First-principles data

Calculations on C8H5CoKO5 (space group C2/c) with r2SCAN+rVV10 shifted to the HSE06 gap yield a 589 nm index of refraction with vibration direction nearly normal to (001) of 1.68, a refractive index n along [010] at λ = 589 nm of 1.76 and a refractive index at 589 nm in a direction 8° from the a axis of 1.83.
With r2SCAN+rVV10 shifted to the HSE06 gap, we obtain for C12H8ClNO5S (space group P-1) a n (λ = 589 nm, E at 17° to c) of 1.64, a n(589 nm) at 16° from the b axis of 1.89 and a refractive index at 589 nm in a direction 26° from the a axis of 2.02.
Calculations on C32H30Cl2N6Pd (space group C2) with r2SCAN+rVV10 shifted to the HSE06 gap yield a n (λ = 589 nm, E at 48° to c) of 1.75, a refractive index n along [010] at λ = 589 nm of 1.78 and a refractive index at 589 nm in a direction 21° from the a axis of 1.91.
With r2SCAN+rVV10 shifted to the HSE06 gap, we obtain for C3H6BiI2NS2 (space group C2/c) a refractive index at 589 nm in a direction 32° from the a axis of 2.35, a refractive index n along [010] at λ = 589 nm of 2.37 and a n (λ = 589 nm, E at 29° to c) of 2.43.
With r2SCAN shifted to the HSE06 gap, we obtain for AgPS3 (space group C2/m) a refractive index n along [010] at λ = 589 nm of 2.41, a refractive index along the c axis at 589 nm of 2.56 and a refractive index along a* (λ = 589 nm) of 2.70.
Calculations on SiAsSe3 (space group R-3) with r2SCAN+rVV10 shifted to the HSE06 gap yield a refractive index perpendicular to the c axis at 589 nm of 3.62 and a refractive index along the c axis at 589 nm of 3.22.
With r2SCAN+rVV10 shifted to the HSE06 gap, we obtain for RbPbVS4 (space group P21/m) a 589 nm index of refraction with vibration direction nearly normal to (001) of 2.60, a refractive index n along [010] at λ = 589 nm of 2.81 and a refractive index at 589 nm in a direction 4° from the a axis of 3.01.
Calculations on Cs3GaGe2O7 (space group C2/c) with r2SCAN shifted to the HSE06 gap yield a n (λ = 589 nm, E at 4° to c) of 1.68, a refractive index n along [010] at λ = 589 nm of 1.69 and a 589 nm index of refraction with vibration direction approximately normal to (100) of 1.70.
Calculations on mawsonite Cu6Fe2SnS8 with r2SCAN shifted to the HSE06 gap yield a refractive index perpendicular to the c axis at 589 nm of 4.12 and a refractive index along the c axis at 589 nm of 3.98.
With r2SCAN+rVV10 shifted to the HSE06 gap, we obtain for AlSeCl7 (space group P1) a n(589 nm) at 27° from the b axis of 1.94, a n (λ = 589 nm, E at 21° to c) of 1.97 and a refractive index at 589 nm in a direction 20° from the a axis of 2.00.
With r2SCAN+rVV10 shifted to the HSE06 gap, we obtain for Na3Sr2US6 (space group C2/m) a 589 nm index of refraction with vibration direction nearly normal to (001) of 2.18, a refractive index n along [010] at λ = 589 nm of 2.23 and a refractive index at 589 nm in a direction 4° from the a axis of 2.24.
With r2SCAN+rVV10 shifted to the HSE06 gap, we obtain for KMgRuCl6 (space group P312) a refractive index perpendicular to the c axis at 589 nm of 1.89 and a refractive index along the c axis at 589 nm of 1.81.
With r2SCAN+rVV10 shifted to the HSE06 gap, we obtain for C15H13ClN4O4 (space group P-1) a refractive index at 589 nm in a direction 42° from the a axis of 1.54, a n (λ = 589 nm, E at 22° to c) of 1.88 and a n(589 nm) at 24° from the b axis of 2.10.
With r2SCAN+rVV10 shifted to the HSE06 gap, we obtain for C2H5ClZn (space group Pbca) a na(589 nm) of 1.76, a refractive index n along [010] at λ = 589 nm of 1.87 and a refractive index along the c axis at 589 nm of 1.74.
With r2SCAN+U shifted to the HSE06 gap, we obtain for Na2CrSiO4(CO3) (space group P21/m) a refractive index at 589 nm in a direction 45° from the a axis of 1.77, a n (λ = 589 nm, E at 44° to c) of 1.96 and a refractive index n along [010] at λ = 589 nm of 2.12.
Calculations on Sr3PbBr8 (space group C222) with r2SCAN shifted to the HSE06 gap + spin-orbit coupling yield a na(589 nm) of 1.83, a refractive index n along [010] at λ = 589 nm of 1.85 and a refractive index along the c axis at 589 nm of 1.87.
With r2SCAN+U shifted to the HSE06 gap, we obtain for NaUI4Cl2 (space group C2) a refractive index n along [010] at λ = 589 nm of 2.49, a na(589 nm) of 2.58 and an index of refraction at 589 nm for light polarized perpendicular to the ab-plane of 2.66.
Calculations on Li4TiSe4 (space group I-42m) with r2SCAN shifted to the HSE06 gap yield a refractive index perpendicular to the c axis at 589 nm of 2.33 and a refractive index along the c axis at 589 nm of 2.34.
Calculations on MgGa2Te2Se2 (space group C2) with r2SCAN+rVV10 shifted to the HSE06 gap yield a n (λ = 589 nm, E at 57° to c) of 2.88, a refractive index n along [010] at λ = 589 nm of 2.89 and a refractive index at 589 nm in a direction 13° from the a axis of 2.98.
Calculations on BiMnSn2Te5 (space group P21) with r2SCAN+rVV10 shifted to the HSE06 gap yield a refractive index n along [010] at λ = 589 nm of 4.14, a 589 nm index of refraction with vibration direction approximately normal to (100) of 4.24 and a n (λ = 589 nm, E at 4° to c) of 4.86.
With r2SCAN shifted to the HSE06 gap, we obtain for GaAl3O6 (space group P-1) a 589 nm index of refraction with vibration direction nearly normal to (001) of 1.73, a n(589 nm) at 4° from the b axis of 1.74 and a 589 nm index of refraction with vibration direction approximately normal to (100) of 1.74.
Calculations on SrPb2CdCl8 (space group P2/m) with r2SCAN+rVV10 shifted to the HSE06 gap yield a n (λ = 589 nm, E at 29° to c) of 1.92, a refractive index at 589 nm in a direction 29° from the a axis of 1.95 and a refractive index n along [010] at λ = 589 nm of 1.96.
With r2SCAN shifted to the HSE06 gap, we obtain for Cm2S3 (space group Pnma) a na(589 nm) of 3.03, a refractive index n along [010] at λ = 589 nm of 3.13 and a refractive index along the c axis at 589 nm of 3.06.
With r2SCAN shifted to the HSE06 gap, we obtain for Li3MnPtO6 (space group C2) a refractive index along a* (λ = 589 nm) of 1.45, a refractive index along the c axis at 589 nm of 1.98 and a refractive index n along [010] at λ = 589 nm of 2.26.
With r2SCAN shifted to the HSE06 gap, we obtain for Sr4RuO6 (space group R-3c) a refractive index perpendicular to the c axis at 589 nm of 2.16 and a refractive index along the c axis at 589 nm of 2.18.
With r2SCAN shifted to the HSE06 gap + spin-orbit coupling, we obtain for Mg2PoS (space group I-42d) a refractive index perpendicular to the c axis at 589 nm of 2.56 and a refractive index along the c axis at 589 nm of 2.61.
With r2SCAN+rVV10 shifted to the HSE06 gap, we obtain for Rb3Na3CdBr8 (space group R-3m) a refractive index perpendicular to the c axis at 589 nm of 1.71 and a refractive index along the c axis at 589 nm of 1.72.
Calculations on TlReO2F4 (space group P-421m) with r2SCAN+rVV10 shifted to the HSE06 gap yield a refractive index perpendicular to the c axis at 589 nm of 1.88 and a refractive index along the c axis at 589 nm of 1.84.
With r2SCAN+rVV10 shifted to the HSE06 gap, we obtain for C18H24N2O4Pd (space group P-1) a n(589 nm) at 33° from the b axis of 1.63, a refractive index at 589 nm in a direction 48° from the a axis of 1.81 and a n (λ = 589 nm, E at 34° to c) of 1.82.